First-principles data

crystal, symmetry, theory, result
Ru2Ni3, "C2/m, #12", PBEsol, unit cell volume (Z = 2) 118.3 Å³; volume per atom 11.83 Å³
La4Rh3, "I-43d, #220", r²SCAN+rVV10, unit cell volume 711.8 Å³; number of formula units Z 4
CrNbS4, "Cmmm, #65", PBEsol, unit cell volume 219.7 Å³; number of atoms in the cell 12
IrCu6, "R-3m, #166", PBEsol, "unit cell volume (hexagonal axes, Z = 3) 250.5 Å³; volume per atom 11.93 Å³"
garnet-type Na3Sc2V3O12, -, r2SCAN, unit cell volume (160 atoms) 1987 Å³
ZnMn3O4, "Pmm2, #25", r²SCAN+U, unit cell volume 103.0 Å³; number of formula units Z 1; volume per atom 12.87 Å³
Sr2FeOsO6, "P4/mmm, #123", PBE, unit cell volume 124.2 Å³; number of atoms in the cell 10
Ga4P3As, "Amm2, #38", LDA, unit cell volume 327.0 Å³; number of atoms in the cell 16